With DFT-r2SCAN, we obtain for a Ba3O(110) slab (space group Cmme) (6.0 Å thick layer) a density of states within about 0.2 eV of the Fermi level of 1.287 states/eV per atom.
With DFT-r2SCAN, we obtain for MgSnB4 (space group P6/mmm) a density of states within about 0.2 eV of the Fermi level of 0.275 states/eV per atom.
With HSE12s, we obtain for the (001) surface of NiAl12 (space group Im-3) (7.5 Å film) (remark: doubtful) a density of states within about 0.2 eV of the Fermi level of 0.325 states/eV per atom.
With DFT-PBEsol, we obtain for ScPtPd2 (space group P4/mmm) (at 10 GPa) a density of states within about 0.2 eV of the Fermi level of 0.738 states/eV per atom and a mean Fermi velocity of 3.647 10⁵ m/s.
Calculations on InMg4Sn (space group P4/mmm) with DFT (LDA) yield a density of states within about 0.2 eV of the Fermi level of 0.311 states/eV per atom.
With DFT-r2SCAN, we obtain for ordered NbZr0.5Ti0.5N2 (space group P3m1) a density of states within about 0.2 eV of the Fermi level of 0.331 states/eV per atom.
With WC, we obtain for CoIrNbRu (space group F-43m) a density of states within about 0.2 eV of the Fermi level of 1.951 states/eV per atom, a mean Fermi velocity of 1.966 10⁵ m/s, a spin polarisation near the Fermi level of -32.37 % and a largest spin moment on one atom of 1.113 μB.
Calculations on La2PdRh2Sn3 (space group Amm2) (+1% (001) biaxial strain) with DFT-r2SCAN yield a density of states within about 0.2 eV of the Fermi level of 0.616 states/eV per atom, an energy relative to the unstrained cell of 1.604 meV/atom and a mean in-plane stress, positive in tension of 1.021 GPa.